Simulation summary

crystal & symmetry & case & functional & result \\
\hline
ordered Cd$_{0.25}$Zn$_{0.75}$Se & No. 38 & vacancy on the Cd sublattice (VCd) & r2SCAN+rVV10 with HSE06 band edges & (-1/-2) CTL above the VBM 0.95 eV; (-1/-2) CTL below the CBM 1.08 eV \\
MoRbFr$_{2}$F$_{6}$ & No. 225 & - & HSE06 hybrid DFT & maximum absolute local magnetic moment on Mo (atomic-sphere integration) 1.74 Bohr magnetons \\